Ti₂CuAg₃ (P6̄m2, #187), (112̄0)-plane biaxial strain: -1.5% by r²SCAN -> lowest zone-centre optic mode frequency (negative when imaginary) 35.43 cm^-1
Ba2BiNbO6 (R-3), -2% biaxial strain in the (0001) plane by GGA-PBEsol -> lowest zone-centre optic mode frequency (negative when imaginary) -66.38 cm^-1, direction-averaged optical dielectric constant 6.029, n_avg (long-wavelength limit, mean over directions) 2.455, linear birefringence (e-ray index minus o-ray index) -0.007
CaMg₅As₄ (P3̄m1, #164), (101̄0)-plane biaxial strain: -4.5% by HSE -> lowest zone-centre optic mode frequency (negative when imaginary) 71.82 cm^-1
Ba₂PbScTi₂O₉ (P3̄m1, #164) by MACE-MPA-0 (machine-learned potential) -> lowest zone-centre optic mode frequency (negative when imaginary) -98.16 cm^-1
AlVO₄ (Cmcm, #63) by SevenNet-l3i5 (machine-learned potential) -> lowest zone-centre optic mode frequency (negative when imaginary) 169.3 cm^-1
BaSr2NiO4 (C2/c), at 2.5 GPa by GGA-PBEsol -> lowest zone-centre optic mode frequency (negative when imaginary) 77.54 cm^-1
hexagonal BN by GFN1-xTB (tight binding) -> lowest zone-centre optic mode frequency (negative when imaginary) 11.11 cm^-1
CsRbTeSe (P3m1) by GGA-PBEsol -> lowest zone-centre optic mode frequency (negative when imaginary) 45.63 cm^-1
TiMoN₂ (Amm2, #38) by GGA-PBEsol -> lowest zone-centre optic mode frequency (negative when imaginary) 243.1 cm^-1
Ag₃SO₄F (P4̄3m, #215), at 16 GPa by PET-MAD-S 1.6 (machine-learned potential) -> lowest zone-centre optic mode frequency (negative when imaginary) -68.69 cm^-1
Tl₂AgRhH₆ (P3̄m1, #164) by r²SCAN -> lowest zone-centre optic mode frequency (negative when imaginary) -180.9 cm^-1
C49 ZrSi₂, at 6 GPa by GGA-PBEsol -> lowest zone-centre optic mode frequency (negative when imaginary) 169.4 cm^-1
KGaGeSeS₃ (P1, #1) by HSE -> lowest zone-centre optic mode frequency (negative when imaginary) 53.51 cm^-1
CaO₂ (C2/c, #15), +3% [010] uniaxial strain, lateral dimensions fixed by GGA-PBEsol -> lowest zone-centre optic mode frequency (negative when imaginary) 160.5 cm^-1, direction-averaged optical dielectric constant 3.452, n_avg (long-wavelength limit, mean over directions) 1.858 [observed: unstrained CaO2 (tetragonal, I4/mmm): refractive index = 1.895 (at 589 nm)]
CsRb2Ir3Te6 (Cm) by r²SCAN -> lowest zone-centre optic mode frequency (negative when imaginary) 53.74 cm^-1
Mn₂B (I4/mcm, #140) by PET-OMat-S (machine-learned potential) -> lowest zone-centre optic mode frequency (negative when imaginary) 201.6 cm^-1